Computed values

Formula  Symmetry  Method  Result
Pd2InSi  P2_1/c  r²SCAN  electrons per atom (filled shells, Si 3p) 2.7; band centre from the Fermi level (filled shells, Si 3p) -4.05 eV
Tl2Pa3Se8  C2/m  r2SCAN+rVV10  field gradient Vzz (Tl) -5.90 ×10²¹ V/m²; field gradient's asymmetry (Tl) 0.66
In2AlGa2As4Bi  C222_1  HSEsol  calculated band gap 0.17 eV
TlScSiS4  C2/m  r²SCAN  volume 25.3 Å³ per atom